With DFT-r2SCAN, we obtain for chalcopyrite GaAlAs2 in I-42d a Frohlich coupling strength for holes of 0.233, an E_b (hole polaron) of 9.4 meV, a polaron-renormalized hole effective mass of 0.52 m0 and an averaged LO-phonon energy E_LO of 40 meV.
Calculations on Li2La2Ti3O10 in I4/mmm, no. 139 with DFT-r2SCAN yield a Frohlich coupling strength for holes of 5.87 and an averaged LO-phonon energy E_LO of 72 meV.
With r²SCAN+rVV10 and r²SCAN, we obtain for RuC4O4 in Ibam a Frohlich coupling strength for holes of 3.64, an E_b (hole polaron) of 152 meV and an averaged LO-phonon energy E_LO of 37 meV.
Calculations on Mg2ZnMoO6 in R3 with DFT-r2SCAN yield a Frohlich coupling strength for holes of 3.72, an E_b (hole polaron) of 243 meV and an averaged LO-phonon energy E_LO of 64 meV.
Calculations on barium dioxide (BaO2) in P21/c, no. 14 with DFT-r2SCAN yield a Frohlich coupling strength for holes of 10.2 and an averaged LO-phonon energy E_LO of 41 meV.
Calculations on AsP5 in Cm, no. 8 with r²SCAN+rVV10 and r²SCAN yield a Frohlich coupling strength for holes of 0.035, an E_b (hole polaron) of 0.66 meV, a polaron-renormalized hole effective mass of 0.41 m0 and an averaged LO-phonon energy E_LO of 20 meV.
Calculations on double perovskite La2MgPtO6 with DFT-r2SCAN yield a Frohlich coupling strength for holes of 3.67, an E_b (hole polaron) of 205 meV, a polaron-renormalized hole effective mass of 5.2 m0 and an averaged LO-phonon energy E_LO of 53 meV.
With r²SCAN+rVV10 and r²SCAN, we obtain for K3BAs2 in C2/c, no. 15 a Frohlich coupling strength for holes of 3.28, an E_b (hole polaron) of 67 meV, a polaron-renormalized hole effective mass of 2.3 m0 and an averaged LO-phonon energy E_LO of 20 meV.
With DFT-r2SCAN, we obtain for lead zirconate titanate 50/50 (Pb2ZrTiO6) in Cm, no. 8 a Frohlich coupling strength for holes of 2.08, an E_b (hole polaron) of 123 meV, a polaron-renormalized hole effective mass of 0.97 m0 and an averaged LO-phonon energy E_LO of 57 meV.
Calculations on Ba2Se3S in P1, no. 1 with r²SCAN+rVV10 and r²SCAN yield a Frohlich coupling strength for holes of 2.89, an E_b (hole polaron) of 54 meV, a polaron-renormalized hole effective mass of 2.8 m0 and an averaged LO-phonon energy E_LO of 18 meV.